| Compound | Space group | Method | Result |
|---|---|---|---|
| Fe2Co5Ni | I4/mmm | r²SCAN | resistivity times mean free path along worst axis 8.42 ×10⁻¹⁶ Ω m²; spin polarisation of current 57 % |
| MgRu4Sn3 | I4/mmm | r²SCAN | resistivity times mean free path along worst axis 14.9 ×10⁻¹⁶ Ω m² |